DFT results

We ran HSEsol on BaLi₂Se₄Si (space group Ama2) and found that its net magnetic moment is 0.00 μB per formula unit. We ran SCAN+rVV10 on Co₂FeNi (space group P2/m) (remark: another spin order may be lower) and found that its net magnetic moment is 7.04 μB per formula unit. When Ba₈Be₂₄O₃₁ (space group C2) is calculated with r2SCAN, the net magnetic moment is 0.00 μB per formula unit. When S₂₄Sc₂₃Se₂₄W (space group P1) is calculated with r2SCAN, the net magnetic moment is 0.00 μB per formula unit. We ran r2SCAN on Re₃W (space group P4₂/mmc) and found that its net magnetic moment is 0.00 μB per formula unit. When β-O₂Te is calculated with r2SCAN, the net magnetic moment is 0.00 μB per formula unit. When FeLiO₆Si₂ pyroxene (space group C2/c) is calculated with r2SCAN (remark: not the ground state), the net magnetic moment is 5.0 μB per formula unit. When CN₄Ti₂ (space group C2/m) is calculated with r2SCAN+rVV10, the net magnetic moment is 0.00 μB per formula unit. We ran PBEsol on BaMn₃O₄ (space group Cmmm) (remark: another spin order may be lower) and found that its net magnetic moment is 10.53 μB per formula unit. When Ba₃Fe₂Se₉Sr (space group P3m1) is calculated with LDA (remark: not the ground state), the net magnetic moment is 0.00 μB per formula unit. When Hf₂ReZn (space group Fm3̄m) is calculated with PBEsol, the net magnetic moment is 0.00 μB per formula unit. We ran r2SCAN on Na5Sn2 (space group R-3m) and found that its net magnetic moment is 0.00 μB per formula unit. When Fe₃O₄ (space group I4₁/amd) is calculated with r2SCAN+U, the net magnetic moment is 6.00 μB per formula unit. We ran PBEsol+SOC on CoFe (space group Pmma) (remark: not the ground state) and found that its net magnetic moment is 0.98 μB per formula unit. We ran PBE on B₆IrMo₂ (space group Cmcm) and found that its net magnetic moment is 0.00 μB per formula unit. When K2PdF4 (space group C2/m) is calculated with rev-vdW-DF2, the net magnetic moment is 0.00 μB per formula unit. We ran HSE06 on LaMgO₆SiY (space group P2₁) and found that its net magnetic moment is 0.00 μB per formula unit. We ran r2SCAN on Rb5TlO4 (space group P21212) and found that its net magnetic moment is 0.00 μB per formula unit. When D019 Fe₃Sn (space group P6₃/mmc) is calculated with HSE06, the net magnetic moment is 8.70 μB per formula unit. When H₄NaPd₂ (space group I4₁/a) is calculated with r2SCAN, the net magnetic moment is 0.00 μB per formula unit. We ran r2SCAN on SrRu2O4 (space group P4/mmm) and found that its net magnetic moment is 0.00 μB per formula unit. We ran HSE06 on Ba₂MgTe₃ (space group Pnma) and found that its net magnetic moment is 0.00 μB per formula unit. We ran r2SCAN on AlLa₂Zn₅ (space group Amm2) and found that its net magnetic moment is 0.00 μB per formula unit. We ran r2SCAN on RuNbN (space group P4/nmm) (remark: the magnetic order is undecided) and found that its net magnetic moment is 0.07 μB per formula unit.